Calculated properties

Cu₄Sc₃Y (space group P4/mmm, no. 123) by DFT (r2SCAN) => plasma energy 4.79 eV, RMS Fermi velocity 5.01 ×10⁵ m/s, ρ0 × λ 11.2 ×10⁻¹⁶ Ω m², lowest free-carrier plasma energy 4.54 eV, ħω_p (max) 4.90 eV, electrical resistivity times electron mean free path (ρ·λ) for transport along the best axis 11.0 ×10⁻¹⁶ Ω m²
CoNi₂Sr (space group R-3m, no. 166) by DFT (r2SCAN) => plasma energy 3.89 eV, RMS Fermi velocity 3.12 ×10⁵ m/s, ρ0 × λ 12.2 ×10⁻¹⁶ Ω m², lowest free-carrier plasma energy 2.48 eV, ħω_p (max) 4.43 eV, electrical resistivity times electron mean free path (ρ·λ) for transport along the best axis 9.19 ×10⁻¹⁶ Ω m²
CaMg₂Sn₂ (space group I4/mmm, no. 139) by DFT (r2SCAN) => plasma energy 3.23 eV, RMS Fermi velocity 6.18 ×10⁵ m/s, ρ0 × λ 31.1 ×10⁻¹⁶ Ω m², lowest free-carrier plasma energy 2.87 eV, ħω_p (max) 3.40 eV, electrical resistivity times electron mean free path (ρ·λ) for transport along the best axis 29.1 ×10⁻¹⁶ Ω m²
MgPd₈Y₃ (space group R3m, no. 160) by DFT (r2SCAN) => plasma energy 3.23 eV, RMS Fermi velocity 4.67 ×10⁵ m/s, ρ0 × λ 23.2 ×10⁻¹⁶ Ω m², lowest free-carrier plasma energy 3.20 eV, ħω_p (max) 3.24 eV, electrical resistivity times electron mean free path (ρ·λ) for transport along the best axis 23.0 ×10⁻¹⁶ Ω m²
Ge₂PdRh₂ (space group P4/mbm, no. 127) by DFT (r2SCAN) => plasma energy 4.33 eV, RMS Fermi velocity 5.20 ×10⁵ m/s, ρ0 × λ 14.8 ×10⁻¹⁶ Ω m², lowest free-carrier plasma energy 3.88 eV, ħω_p (max) 5.12 eV, electrical resistivity times electron mean free path (ρ·λ) for transport along the best axis 10.9 ×10⁻¹⁶ Ω m²
CCo₂Si₂Y₂ (space group C2/m, no. 12) by DFT (r2SCAN) => plasma energy 2.92 eV, RMS Fermi velocity 3.11 ×10⁵ m/s, ρ0 × λ 18.9 ×10⁻¹⁶ Ω m², lowest free-carrier plasma energy 2.19 eV, ħω_p (max) 3.24 eV, electrical resistivity times electron mean free path (ρ·λ) for transport along the best axis 15.5 ×10⁻¹⁶ Ω m²
CoPt₄ (space group I4/mmm, no. 139) by DFT (r2SCAN) => plasma energy 6.99 eV, RMS Fermi velocity 5.14 ×10⁵ m/s, ρ0 × λ 6.13 ×10⁻¹⁶ Ω m², lowest free-carrier plasma energy 5.29 eV, ħω_p (max) 7.70 eV, electrical resistivity times electron mean free path (ρ·λ) for transport along the best axis 5.15 ×10⁻¹⁶ Ω m²
Y3Pt7Si4 (space group C2/m) by DFT (r2SCAN) => plasma energy 2.88 eV, RMS Fermi velocity 4.10 ×10⁵ m/s, ρ0 × λ 25.5 ×10⁻¹⁶ Ω m², lowest free-carrier plasma energy 2.34 eV, ħω_p (max) 3.38 eV, electrical resistivity times electron mean free path (ρ·λ) for transport along the best axis 17.6 ×10⁻¹⁶ Ω m²
InMn₂Zr₂ (space group Cmmm, no. 65) by DFT (r2SCAN) => plasma energy 3.59 eV, RMS Fermi velocity 3.44 ×10⁵ m/s, ρ0 × λ 14.4 ×10⁻¹⁶ Ω m², lowest free-carrier plasma energy 2.36 eV, ħω_p (max) 4.43 eV, electrical resistivity times electron mean free path (ρ·λ) for transport along the best axis 10.3 ×10⁻¹⁶ Ω m²
Y6Ru5Ag (space group Immm) by DFT (r2SCAN) => plasma energy 4.81 eV, RMS Fermi velocity 5.80 ×10⁵ m/s, ρ0 × λ 13.0 ×10⁻¹⁶ Ω m², lowest free-carrier plasma energy 4.77 eV, ħω_p (max) 4.86 eV, electrical resistivity times electron mean free path (ρ·λ) for transport along the best axis 12.5 ×10⁻¹⁶ Ω m²
Ba8Au3In2 (space group Cmmm) by DFT (r2SCAN) => plasma energy 2.40 eV, RMS Fermi velocity 2.96 ×10⁵ m/s, ρ0 × λ 27.2 ×10⁻¹⁶ Ω m², lowest free-carrier plasma energy 1.99 eV, ħω_p (max) 2.57 eV, electrical resistivity times electron mean free path (ρ·λ) for transport along the best axis 23.2 ×10⁻¹⁶ Ω m²
AlAu₄Ba (space group C2/m, no. 12) by DFT (r2SCAN) => plasma energy 3.88 eV, RMS Fermi velocity 6.64 ×10⁵ m/s, ρ0 × λ 23.0 ×10⁻¹⁶ Ω m², lowest free-carrier plasma energy 3.55 eV, ħω_p (max) 4.12 eV, electrical resistivity times electron mean free path (ρ·λ) for transport along the best axis 21.9 ×10⁻¹⁶ Ω m²